DFT results

NaBa4Lu3H6O6 [P2_1/c], site: Lu1
functional: PBEsol, at the ground state's structure
estimated depth of the Ce³⁺ 5d level below the conduction band edge: 1.19 eV